Ga4BNP4 (Cm) by DFT (PBEsol) → average electron effective mass 0.33 m_0
Mg2TaN3 (C2/c) by vdW-DF-C09 → average electron effective mass 0.57 m_0
YBi15Ti12O48 (P1) by r2SCAN meta-GGA → average electron effective mass 1.40 m_0
half-Heusler HfRhAs (F-43m) by SCAN → average electron effective mass 0.14 m_0
Li3MnTeO6 (C2) by r2SCAN+U → average electron effective mass 14.00 m_0
Ti4O7 (C2/m) by r2SCAN+U → average electron effective mass 3.30 m_0
Sr4Y2Fe6O15 (Fmm2) by r2SCAN+U → average electron effective mass 1.20 m_0
Ag4HgSi2S7 (Cc) by r2SCAN meta-GGA → average electron effective mass 0.28 m_0
MgMo2O2(PO4)2 (P1) by r2SCAN+U → average electron effective mass 1.20 m_0
karrooite (MgTi2O5), +1.6% biaxial strain in the (010) plane, other dimensions held by DFT (PBEsol) (remark: doubtful) → average electron effective mass 1.71 m_0
C8H13NO7 (P-1) by r2SCAN+rVV10 → average electron effective mass 11.00 m_0
MnCr2GeS6 (R3) by r2SCAN meta-GGA → average electron effective mass 1.10 m_0
Cu2MoTe4 (I-42m) by r2SCAN+rVV10 → average electron effective mass 1.10 m_0
GeGaSbSe (P3m1) by r2SCAN+D3(BJ) → average electron effective mass 0.17 m_0
InSbO3 (R-3) by r2SCAN+rVV10 → average electron effective mass 1.40 m_0
InGa4P4Sb (Cm) by DFT (PBEsol) → average electron effective mass 0.07 m_0